Simulation summary

Crystal, Space group, Case, Theory, Result
NiSi64, R-3m, Co on Si's site, "the study of a defect (r2SCAN, along one configuration coordinate)", defect luminescence FWHM at room temperature 0.19 eV; Huang-Rhys factor of the defect 3.3
LaPdBi, F-43m, C on Bi's site, HSE06 hybrid DFT, (0/−1) charge transition level above the VBM 0.00 eV; (0/−1) charge transition level below the CBM 0.48 eV